chalcopyrite CdSiAs2 was studied in r2SCANh, where its cell volume equals 380.5 Å³ and its number of formula units Z equals 4.

Within DFT-LDA, SbGaSe2Te [P3m1] is found to have a cell volume of 371.9 Å³ and a number of formula units Z of 3.

AlAsO4 [C2221] was studied in r2SCAN meta-GGA, where its cell volume equals 363.6 Å³, its number of atoms in the cell equals 24 and its volume per atom equals 15.15 Å³.

Sc3SbTe6 [R3m] was studied in rev-vdW-DF2, where its cell volume (hexagonal axes) equals 910.7 Å³ and its number of formula units Z equals 3.

Within PET-OMat-S (machine-learned potential), SnSr2O4 [Pbam] is found to have a cell volume of 214.5 Å³ and a number of atoms in the cell of 14.

Within SevenNet-0 (machine-learned potential), Bi6O8S [R-3] is found to have a cell volume (hexagonal axes) of 849.6 Å³, a number of formula units Z of 3 and a volume per atom of 18.88 Å³.

La3Fe13B2 [P6/mmm] was studied in r2SCAN meta-GGA, where its cell volume (Z = 1) equals 262.3 Å³.

TiPdPt2Si4 [Pm] was studied in revPBE, where its cell volume equals 125.5 Å³, its number of atoms in the cell equals 8 and its volume per atom equals 15.69 Å³.

Within r2SCAN+U, FeNa2KO3 [Pnma] is found to have a cell volume of 411.6 Å³, a number of formula units Z of 4 and a volume per atom of 14.70 Å³.

Within r2SCAN+U, VNi7La16O24F16 [P-1] is found to have a cell volume (64 atoms) of 864.6 Å³.

NiLaP [I41md] was studied in r2SCAN meta-GGA, where its cell volume (12 atoms) equals 228.8 Å³ and its volume per atom equals 19.07 Å³.

AlC3N3Cl6 [P-1] was studied in r2SCAN+rVV10, where its cell volume (Z = 4) equals 1042 Å³.